First-principles data

According to PBEsol, Sc3N2 in No. 12 has a cell volume of 138.1 Å³, a number of formula units Z of 2 and a volume per atom of 13.81 Å³.

At the r2SCAN level, Y3HfGa12 in P4/mmm shows a cell volume (Z = 1) of 296.3 Å³.

According to PBEsol, Na2BeGeSb2 in No. 156 has a cell volume of 151.7 Å³, a number of atoms in the cell of 6 and a volume per atom of 25.28 Å³.

According to PBEsol, MnBi2FeO6 in No. 148 has a cell volume (hexagonal axes, 30 atoms) of 346.5 Å³ and a volume per atom of 11.55 Å³.

At the PET-OMat-S (machine-learned potential) level, NaLiTaO2 in No. 8 shows a cell volume (10 atoms) of 127.7 Å³.

At the PBE level, CdInAlO4 in No. 160 shows a cell volume (hexagonal axes) of 266.9 Å³ and a number of atoms in the cell of 21.

At the vdW-DF-cx level, Ge3C in No. 44 shows a cell volume (Z = 4) of 281.2 Å³.

According to LAK, V2SiN2S2 in No. 187 has a cell volume (7 atoms) of 82.52 Å³ and a volume per atom of 11.79 Å³.

At the r2SCAN level, LaGeSb in Cmcm shows a cell volume of 328.8 Å³ and a number of atoms in the cell of 12.

At the HSE06 level, InGa3Al2As6 in C2 shows a cell volume of 570.5 Å³, a number of formula units Z of 2 and a volume per atom of 23.77 Å³.

At the PET-MAD-S 1.6 (machine-learned potential) level, PbTiO2S in No. 99 shows a cell volume of 83.36 Å³ and a number of formula units Z of 1.

According to r²SCAN+rVV10, SnTeO4F2 in No. 14 has a cell volume (16 atoms) of 189.4 Å³.

At the HSE06 level, W5Mo3 in P4/mmm shows a cell volume of 125.2 Å³, a number of formula units Z of 1 and a volume per atom of 15.65 Å³.

According to r2SCAN, ordered LaI1.5Cl1.5 in No. 8 has a cell volume (16 atoms) of 555.0 Å³.

According to BEEF-vdW, Fe2Ni9Ge in No. 123 has a cell volume (Z = 1) of 136.8 Å³.

According to MACE-MPA-0 (machine-learned potential), Ba2MgCd4Al3 in No. 115 has a cell volume (Z = 1) of 270.2 Å³.